monoclinic CuNbTe2 (P21/m) by r2SCAN => hyperbolic bandwidth 0.00 eV, C* value in CIELAB colour space 3, CIELAB lightness 70.2, red–green coordinate a* -3, CIELAB b* -1, minimum principal-axis plasma energy ħω_p,min 1.44 eV
hexagonal Ti2GaO (P63/mmc) by r2SCAN => hyperbolic bandwidth 0.00 eV, C* value in CIELAB colour space 8, CIELAB lightness 81, red–green coordinate a* -1, CIELAB b* 8, minimum principal-axis plasma energy ħω_p,min 1.90 eV